Simulation summary

When B19 TiAu [Pmma, #51] is calculated with r2SCAN (remark: doubtful), the volume of the unit cell is 67.42 Å³, the number of atoms in the cell is 4 and the volume per atom is 16.85 Å³.
We ran r2SCAN+U on TaMo2O8 [Cm, #8] and found that its unit cell volume is 353.3 Å³, its number of formula units Z is 2 and its volume per atom is 16.06 Å³.
We ran PBEsol on Lu2SnN [P6_3/mmc, #194] and found that its conventional cell volume (Z = 2) is 147.9 Å³.
We ran r2SCAN on Cs2EuO2 [Pbcn, #60] and found that its unit cell volume (Z = 4) is 531.4 Å³.
When Mg2HfZrRh2Ga2 [P-4m2, #115] is calculated with PET-OMat-S (machine-learned potential), the unit cell volume is 139.2 Å³ and the number of atoms in the cell is 8.
We ran PBEsol on Pb2ZnHgTe4 [P2/m, #10] and found that its unit cell volume (8 atoms) is 231.1 Å³.
We ran rVV10 on Tl3TeCl [C2/m, #12] and found that its conventional cell volume (Z = 4) is 714.9 Å³.
When GeSi3O8 [Pmmm, #47] is calculated with PW91, the volume of the unit cell is 102.7 Å³, the number of formula units Z is 1 and the volume per atom is 8.556 Å³.
When HfPt5Ga2 [I4/mmm, #139] is calculated with r2SCAN, the conventional cell volume (16 atoms) is 245.8 Å³ and the volume per atom is 15.36 Å³.
We ran r2SCAN on Sc4Hf3Os5 [P3m1, #156] and found that its cell volume is 211.1 Å³, its number of atoms in the cell is 12 and its volume per atom is 17.59 Å³.
We ran r2SCAN+rVV10 on CoGa2VTe6 [P2/m, #10] and found that its unit-cell volume is 527.2 Å³ and its number of formula units Z is 2.
When RuPtGaAl [F-43m, #216] is calculated with vdW-DF, the conventional cell volume (16 atoms) is 238.2 Å³.
We ran r2SCAN on ZrGeSi [Cmcm, #63] and found that its cell volume is 210.4 Å³ and its number of formula units Z is 4.
When NiHfSe2 [P3m1, #156] is calculated with r2SCAN+rVV10, the unit cell volume is 76.16 Å³, the number of formula units Z is 1 and the volume per atom is 19.04 Å³.
When ScAlN2 [P4/mmm] is calculated with PBE, the conventional cell volume is 40.88 Å³ and the number of formula units Z is 1.
When Fr2Tl2I3Br [Pm, #6] is calculated with HSE06, the unit-cell volume is 409.1 Å³ and the number of formula units Z is 1.
We ran r2SCAN+rVV10 on CdZn3O4 [Cm, #8] and found that its cell volume is 609.1 Å³ and its number of formula units Z is 6.
We ran r2SCAN on BaHf6S8 [P-6, #174] and found that its volume of the unit cell (15 atoms) is 298.2 Å³ and its volume per atom is 19.88 Å³.
We ran r2SCAN on Mg2RhPd [Fm-3m] and found that its conventional cell volume (16 atoms) is 241.4 Å³.
When Se [R-3m, #166] is calculated with vdW-DF-C09, the conventional cell volume (hexagonal axes, 6 atoms) is 140.2 Å³ and the volume per atom is 23.37 Å³.
When Pt2NiAgAl6 [P3m1, #156] is calculated with PBEsol, the volume of the conventional unit cell (Z = 1) is 156.1 Å³.
We ran r2SCAN on Rh4NiPdZn6 [I4/mmm, #139] and found that its unit cell volume is 316.8 Å³ and its number of atoms in the cell is 24.
We ran r2SCAN on MgPtPd2 [P4/mmm, #123] and found that its cell volume is 60.73 Å³ and its number of atoms in the cell is 4.
We ran PBEsol on K5AuI4 [I4/mmm, #139] and found that its unit cell volume (Z = 2) is 836.5 Å³.
We ran r2SCAN+U on Li4Fe2Zr2O9 [Pmma, #51] and found that its unit-cell volume (34 atoms) is 373.3 Å³.
We ran r2SCAN on Mg2Pb3S3Se2 [R-3m, #166] and found that its unit cell volume (hexagonal axes, Z = 3) is 723.6 Å³.
When Zr6In4C3H2 [P3m1, #156] is calculated with r2SCAN, the unit-cell volume (Z = 1) is 251.1 Å³.
When LiCuCdBr4 [I-4, #82] is calculated with PBE, the volume of the unit cell is 414.5 Å³, the number of formula units Z is 2 and the volume per atom is 29.61 Å³.
We ran r2SCAN on AlSbO4 [P-42_1m, #113] and found that its unit cell volume (Z = 8) is 491.0 Å³ and its volume per atom is 10.23 Å³.
When CsRbH4N2 [Pm, #6] is calculated with PBEsol, the volume of the conventional unit cell (8 atoms) is 128.3 Å³.
When Pd6In3Tl2Ga [Cmmm, #65] is calculated with SOGGA11, the cell volume V (24 atoms) is 441.3 Å³ and the volume per atom is 18.39 Å³.
When InGaAl2Sb4 [R3m, #160] is calculated with PET-MAD-S 1.6 (machine-learned potential), the unit-cell volume (hexagonal axes) is 736.1 Å³, the number of atoms in the cell is 24 and the volume per atom is 30.67 Å³.